Compound  Space group  Method  Result
cubic AgPdCa$_{2}$  Fm-3m  DFT-r2SCAN  cell volume V 371.7 Å³; number of formula units Z 4; volume per atom 23.23 Å³
tetragonal ordered BaPd$_{2}$Sn$_{1.5}$Ge$_{0.5}$  P-4m2  DFT-r2SCAN  unit cell volume (10 atoms) 237.9 Å³
monoclinic VWCN  P2/m  PET-OMat-S (machine-learned potential)  unit cell volume 76.78 Å³; number of formula units Z 2
cubic ordered Sn$_{0.375}$Si$_{0.125}$Ge$_{0.5}$  P-43m  r2SCAN+SOC  volume of the unit cell (8 atoms) 213.5 Å³
orthorhombic Tl$_{2}$P$_{2}$S$_{6}$  Immm  optB86b-vdW  unit-cell volume 484.8 Å³; number of formula units Z 2
cubic GaSr$_{3}$O  Pm-3m  DFT-HSE06  unit cell volume (5 atoms) 136.6 Å³; volume per atom 27.31 Å³
Cd3O2(TeO3)  P-1  r2SCAN+rVV10  unit cell volume 1025 Å³; number of atoms in the cell 72; volume per atom 14.24 Å³
tetragonal rubidium tetrachloroplatinate  P4/mmm  PET-MAD-S 1.6 (machine-learned potential)  conventional cell volume 224.8 Å³; number of atoms in the cell 7
SnGeF4  P21  optB86b-vdW  unit cell volume 196.9 Å³; number of formula units Z 2; volume per atom 16.41 Å³
monoclinic ZnCdMgO$_{3}$  Cm  DFT-PBEsol  volume of the conventional unit cell (24 atoms) 317.7 Å³; volume per atom 13.24 Å³
trigonal GeSSe  P3m1  r2SCAN+D3(BJ)-ATM  volume of the unit cell (3 atoms) 64.52 Å³
rhombohedral Ni$_{4}$PbTl$_{3}$O$_{14}$  R-3m  DFT-r2SCAN  unit cell volume (hexagonal axes, Z = 3) 725.3 Å³
monoclinic GePb$_{5}$C$_{5}$Sn  Cm  MACE-MPA-0 (machine-learned potential)  unit cell volume (Z = 2) 485.7 Å³
trigonal Ge$_{2}$Zn$_{2}$SeTe$_{3}$  P3m1  rev-vdW-DF2  cell volume 257.8 Å³; number of formula units Z 1
rhombohedral MoNiCl$_{6}$  R-3  SOGGA  unit-cell volume (hexagonal axes, 24 atoms) 472.9 Å³
Hg2Cd2ZnTe5  I-4m2  r2SCANh  unit cell volume 675.0 Å³; number of atoms in the cell 20